Simulation summary

| Compound | Space group | Functional | Result |
|---|---|---|---|
| trigonal RbCsB2Cl8 | P-3 | r2SCAN+rVV10 | distance between the nearest boron and chlorine atoms 1.85 Å; distance between the nearest rubidium and chlorine atoms 3.29 Å; distance between the nearest cesium and chlorine atoms 3.63 Å |
| HfTi2Al | P4/mmm | DFT (r2SCAN) | distance between the nearest hafnium and titanium atoms 2.93 Å; distance between the nearest titanium and aluminum atoms 2.93 Å |
| tetragonal GaCrY2C | P4/mmm | DFT (r2SCAN) | distance between the nearest chromium and carbon atoms 1.96 Å; distance between the nearest yttrium and carbon atoms 2.48 Å; distance between the nearest yttrium and gallium atoms 3.16 Å |
| monoclinic YbNa3At6 | C2 | r2SCAN+rVV10 | distance between the nearest ytterbium and astatine atoms 3.13 Å; distance between the nearest sodium and astatine atoms 3.22 Å |